{"formula": "Ge3SeTe2", "sg": "Pmmn", "xc": "CHGNet 0.3.0 (machine-learned potential)", "volume of the unit cell (12 atoms) [Å³]": 313.2}
{"formula": "Ba₄N₂I", "sg": "P2/m", "xc": "r2SCAN+rVV10", "volume of the unit cell [Å³]": 238.5, "number of formula units Z": 1}
{"formula": "CsCl-type HfRu", "xc": "DFT-PBEsol", "volume of the unit cell [Å³]": 33.08, "number of atoms in the cell": 2, "volume per atom [Å³]": 16.54}
{"formula": "Cu₂ZnSnS₄", "sg": "I4̄", "xc": "HSE06+D3", "volume of the unit cell (16 atoms) [Å³]": 309.6, "volume per atom [Å³]": 19.35}
{"formula": "chalcostibite CuSbS₂", "xc": "PET-OMat-S (machine-learned potential)", "volume of the unit cell [Å³]": 339.5, "number of atoms in the cell": 16}
{"formula": "V₄Mo₅", "sg": "C2/m", "xc": "DFT-PBEsol", "volume of the unit cell [Å³]": 255.9, "number of atoms in the cell": 18}
{"formula": "MgAgO₂", "sg": "Cmmm", "xc": "SG4", "volume of the unit cell [Å³]": 175.4, "number of atoms in the cell": 16}
{"formula": "Mo₃Te₃Br", "sg": "R3̄", "xc": "r2SCAN+rVV10", "volume of the unit cell (hexagonal axes) [Å³]": 1087, "number of atoms in the cell": 42, "volume per atom [Å³]": 25.89}
{"formula": "KAlGe", "sg": "P6̄m2", "xc": "DFT-r2SCAN", "volume of the unit cell (3 atoms) [Å³]": 86.79}
{"formula": "BaMnS₃", "sg": "P6₃/mmc", "xc": "r2SCAN+rVV10", "volume of the unit cell [Å³]": 218.7, "number of atoms in the cell": 10, "volume per atom [Å³]": 21.87}
{"formula": "FeYAsS", "sg": "P4/nmm", "xc": "DFT-PBE", "volume of the unit cell [Å³]": 158.2, "number of formula units Z": 2}
{"formula": "NiMn2WO6", "sg": "R3", "xc": "r2SCAN+U", "volume of the unit cell (hexagonal axes, 30 atoms) [Å³]": 334.8}
{"formula": "MgZnO₂", "sg": "C2/m", "xc": "DFT-PBE", "volume of the unit cell [Å³]": 158.2, "number of atoms in the cell": 16}
{"formula": "SnGeO₄", "sg": "I4̄", "xc": "DFT-HSE06", "volume of the unit cell (12 atoms) [Å³]": 234.2, "volume per atom [Å³]": 19.52}
{"formula": "MoCl₄", "sg": "C2/m", "xc": "rVV10", "volume of the unit cell (Z = 4) [Å³]": 461.7, "volume per atom [Å³]": 23.08}
{"formula": "CaAg₂Se₄", "sg": "I4₁/a", "xc": "TM", "volume of the unit cell (Z = 4) [Å³]": 664.9}